First-principles data

We ran r2SCAN on CaTcSiO<sub>5</sub> (#15) and found that its volume of the unit cell (32 atoms) is 379.2 Å³ and its volume per atom is 11.85 Å³.

We ran HSE06 on Y<sub>2</sub>Cu<sub>2</sub>O<sub>5</sub> (#141) and found that its volume of the unit cell is 483.1 Å³, its number of atoms in the cell is 36 and its volume per atom is 13.42 Å³.

When ZrMo3N2 (Amm2) is calculated with HISS, the volume of the unit cell (12 atoms) is 153.7 Å³.

When Rb<sub>2</sub>Pd<sub>3</sub>Se<sub>4</sub> (#70) is calculated with PET-MAD-S 1.6 (machine-learned potential), the volume of the unit cell (Z = 8) is 1965 Å³ and the volume per atom is 27.30 Å³.